AgAuAl2O4 [No. 187], conduction-band electrons
functional: HSE06 + spin-orbit coupling
Seebeck coefficient at 600 K (doping 1e+18 per cm³): -548 μV/K
Seebeck coefficient at 600 K (doping 1e+19 per cm³): -351 μV/K
Seebeck coefficient at 600 K (doping 1e+20 per cm³): -168 μV/K

LuAl3C3 [No. 194], hole transport
functional: HSE06 + spin-orbit coupling
Seebeck coefficient at 600 K (doping 1e+18 per cm³): 495 μV/K
Seebeck coefficient at 600 K (doping 1e+19 per cm³): 303 μV/K
Seebeck coefficient at 600 K (doping 1e+20 per cm³): 128 μV/K

TiAsTe [Immm], holes
functional: HSE06 + spin-orbit coupling
Seebeck coefficient at 600 K (doping 1e+18 per cm³): 13 μV/K
Seebeck coefficient at 600 K (doping 1e+19 per cm³): 13 μV/K
Seebeck coefficient at 600 K (doping 1e+20 per cm³): 20 μV/K
Seebeck coefficient at 600 K (doping 1e+21 per cm³): 42 μV/K

Sr2Al2O5 [No. 46], conduction-band electrons
functional: HSE06 + spin-orbit coupling
Seebeck coefficient at 600 K (doping 1e+18 per cm³): -488 μV/K
Seebeck coefficient at 600 K (doping 1e+19 per cm³): -293 μV/K
Seebeck coefficient at 600 K (doping 1e+20 per cm³): -121 μV/K

InTeBr [P21/c], holes
functional: r²SCAN + spin-orbit coupling
Seebeck coefficient at 600 K (doping 1e+18 per cm³): 573 μV/K
Seebeck coefficient at 600 K (doping 1e+19 per cm³): 377 μV/K
Seebeck coefficient at 600 K (doping 1e+20 per cm³): 195 μV/K
Seebeck coefficient at 600 K (doping 1e+21 per cm³): 75 μV/K

BaRh2B2 [No. 139], hole transport
functional: r²SCAN + spin-orbit coupling
remark: The undoped crystal's own electrons and holes change the coefficient by 10 μV/K or more up to 10²¹ per cm³ at 300 K, up to 10²¹ at 600 K and up to 10²¹ at 900 K, and the second set's often at heavier doping and lower temperature too. Those values hang on the overlap, and on giving electrons and holes the same relaxation time. r2SCAN can close a real gap
Seebeck coefficient at 600 K (doping 1e+18 per cm³): 18 μV/K
Seebeck coefficient at 600 K (doping 1e+19 per cm³): 18 μV/K
Seebeck coefficient at 600 K (doping 1e+20 per cm³): 18 μV/K
Seebeck coefficient at 600 K (doping 1e+21 per cm³): 19 μV/K

Cu3NbSe3S [No. 160], hole transport
functional: HSE06 + spin-orbit coupling
Seebeck coefficient at 600 K (doping 1e+18 per cm³): 609 μV/K
Seebeck coefficient at 600 K (doping 1e+19 per cm³): 414 μV/K
Seebeck coefficient at 600 K (doping 1e+20 per cm³): 242 μV/K
Seebeck coefficient at 600 K (doping 1e+21 per cm³): 111 μV/K

SnSiO3 [R-3], electrons
functional: HSE06 + spin-orbit coupling
Seebeck coefficient at 600 K (doping 1e+18 per cm³): -691 μV/K
Seebeck coefficient at 600 K (doping 1e+19 per cm³): -492 μV/K
Seebeck coefficient at 600 K (doping 1e+20 per cm³): -294 μV/K
Seebeck coefficient at 600 K (doping 1e+21 per cm³): -103 μV/K

Na3CaMg3AlF14 [No. 166], hole transport
functional: HSE06 + spin-orbit coupling
remark: The holes are so heavy that they may hop rather than move in bands, which the calculation assumes
Seebeck coefficient at 600 K (doping 1e+18 per cm³): 872 μV/K
Seebeck coefficient at 600 K (doping 1e+19 per cm³): 674 μV/K
Seebeck coefficient at 600 K (doping 1e+20 per cm³): 476 μV/K
Seebeck coefficient at 600 K (doping 1e+21 per cm³): 279 μV/K

TlH2PO4 [No. 14], hole transport
functional: HSE06 + spin-orbit coupling
Seebeck coefficient at 600 K (doping 1e+18 per cm³): 726 μV/K
Seebeck coefficient at 600 K (doping 1e+19 per cm³): 528 μV/K
Seebeck coefficient at 600 K (doping 1e+20 per cm³): 332 μV/K
Seebeck coefficient at 600 K (doping 1e+21 per cm³): 152 μV/K

Mg3HgS4 [P-43m], holes
functional: HSE06 + spin-orbit coupling
Seebeck coefficient at 600 K (doping 1e+18 per cm³): 775 μV/K
Seebeck coefficient at 600 K (doping 1e+19 per cm³): 577 μV/K
Seebeck coefficient at 600 K (doping 1e+20 per cm³): 380 μV/K
Seebeck coefficient at 600 K (doping 1e+21 per cm³): 196 μV/K

Ba3WO6 [No. 12], hole transport
functional: r²SCAN + spin-orbit coupling
Seebeck coefficient at 600 K (doping 1e+18 per cm³): 700 μV/K
Seebeck coefficient at 600 K (doping 1e+19 per cm³): 503 μV/K
Seebeck coefficient at 600 K (doping 1e+20 per cm³): 309 μV/K
Seebeck coefficient at 600 K (doping 1e+21 per cm³): 149 μV/K

Li2MgSiO4 [P21/c], holes
functional: HSE06 + spin-orbit coupling
remark: The holes are so heavy that they may hop rather than move in bands, which the calculation assumes
Seebeck coefficient at 600 K (doping 1e+18 per cm³): 811 μV/K
Seebeck coefficient at 600 K (doping 1e+19 per cm³): 613 μV/K
Seebeck coefficient at 600 K (doping 1e+20 per cm³): 415 μV/K
Seebeck coefficient at 600 K (doping 1e+21 per cm³): 216 μV/K

stibioclaudetite (SbAsO3), conduction-band electrons
functional: HSE06 + spin-orbit coupling
Seebeck coefficient at 600 K (doping 1e+18 per cm³): -654 μV/K
Seebeck coefficient at 600 K (doping 1e+19 per cm³): -457 μV/K
Seebeck coefficient at 600 K (doping 1e+20 per cm³): -264 μV/K
Seebeck coefficient at 600 K (doping 1e+21 per cm³): -102 μV/K

Na2Ga2GeS6 [No. 43], conduction-band electrons
functional: r²SCAN + spin-orbit coupling
Seebeck coefficient at 600 K (doping 1e+18 per cm³): -656 μV/K
Seebeck coefficient at 600 K (doping 1e+19 per cm³): -458 μV/K
Seebeck coefficient at 600 K (doping 1e+20 per cm³): -263 μV/K
Seebeck coefficient at 600 K (doping 1e+21 per cm³): -80 μV/K

cubic antiperovskite Ba3SnO, conduction-band electrons
functional: r²SCAN + spin-orbit coupling
remark: The undoped crystal's own electrons and holes change the coefficient by 10 μV/K or more up to 10¹⁹ per cm³ at 300 K, up to 10²⁰ at 600 K and up to 10²⁰ at 900 K, and the second set's often at heavier doping and lower temperature too. Those values, of which some even have their sign reversed, hang on the overlap, and on giving electrons and holes the same relaxation time. r2SCAN can close a real gap. HSE06 gives these bands a gap of 0.04 eV
Seebeck coefficient at 600 K (doping 1e+18 per cm³): 30 μV/K
Seebeck coefficient at 600 K (doping 1e+19 per cm³): 9 μV/K
Seebeck coefficient at 600 K (doping 1e+20 per cm³): -100 μV/K
Seebeck coefficient at 600 K (doping 1e+21 per cm³): -79 μV/K

Na2PdF4 [No. 14], hole transport
functional: r²SCAN + spin-orbit coupling
Seebeck coefficient at 600 K (doping 1e+18 per cm³): 785 μV/K
Seebeck coefficient at 600 K (doping 1e+19 per cm³): 587 μV/K
Seebeck coefficient at 600 K (doping 1e+20 per cm³): 388 μV/K
Seebeck coefficient at 600 K (doping 1e+21 per cm³): 185 μV/K

MgHfPt2Sb2 [No. 122], hole transport
functional: r²SCAN + spin-orbit coupling
remark: The undoped crystal's own electrons and holes change the coefficient by 10 μV/K or more up to 10¹⁹ per cm³ at 300 K, up to 10¹⁹ at 600 K and up to 10²⁰ at 900 K, and the second set's often at heavier doping and lower temperature too. Those values hang on the gap, and on giving electrons and holes the same relaxation time. HSE06 gives these bands a gap of 0.07 eV
Seebeck coefficient at 600 K (doping 1e+18 per cm³): 19 μV/K
Seebeck coefficient at 600 K (doping 1e+19 per cm³): 128 μV/K
Seebeck coefficient at 600 K (doping 1e+20 per cm³): 144 μV/K
Seebeck coefficient at 600 K (doping 1e+21 per cm³): 59 μV/K

1T-TiS2, hole transport
functional: HSE06 + spin-orbit coupling
Seebeck coefficient at 600 K (doping 1e+18 per cm³): 484 μV/K
Seebeck coefficient at 600 K (doping 1e+19 per cm³): 362 μV/K
Seebeck coefficient at 600 K (doping 1e+20 per cm³): 195 μV/K
Seebeck coefficient at 600 K (doping 1e+21 per cm³): 79 μV/K

NaTl-type LiGa, hole transport
functional: HSE06 + spin-orbit coupling
Seebeck coefficient at 600 K (doping 1e+18 per cm³): 2 μV/K
Seebeck coefficient at 600 K (doping 1e+19 per cm³): 3 μV/K
Seebeck coefficient at 600 K (doping 1e+20 per cm³): 13 μV/K
Seebeck coefficient at 600 K (doping 1e+21 per cm³): 24 μV/K

Mg2TaN3 [No. 15], hole transport
functional: HSE06 + spin-orbit coupling
Seebeck coefficient at 600 K (doping 1e+18 per cm³): 536 μV/K
Seebeck coefficient at 600 K (doping 1e+19 per cm³): 339 μV/K
Seebeck coefficient at 600 K (doping 1e+20 per cm³): 158 μV/K
Seebeck coefficient at 600 K (doping 1e+21 per cm³): 67 μV/K

La3ONS2 [C2/m], electrons
functional: HSE06 + spin-orbit coupling
Seebeck coefficient at 600 K (doping 1e+18 per cm³): -626 μV/K
Seebeck coefficient at 600 K (doping 1e+19 per cm³): -428 μV/K
Seebeck coefficient at 600 K (doping 1e+20 per cm³): -237 μV/K
Seebeck coefficient at 600 K (doping 1e+21 per cm³): -87 μV/K

NaZn4As3 [No. 166], hole transport
functional: HSE06 + spin-orbit coupling
Seebeck coefficient at 600 K (doping 1e+18 per cm³): 480 μV/K
Seebeck coefficient at 600 K (doping 1e+19 per cm³): 307 μV/K
Seebeck coefficient at 600 K (doping 1e+20 per cm³): 154 μV/K
Seebeck coefficient at 600 K (doping 1e+21 per cm³): 53 μV/K

YCu3S3 [No. 162], hole transport
functional: r²SCAN + spin-orbit coupling
Seebeck coefficient at 600 K (doping 1e+18 per cm³): 635 μV/K
Seebeck coefficient at 600 K (doping 1e+19 per cm³): 438 μV/K
Seebeck coefficient at 600 K (doping 1e+20 per cm³): 251 μV/K
Seebeck coefficient at 600 K (doping 1e+21 per cm³): 117 μV/K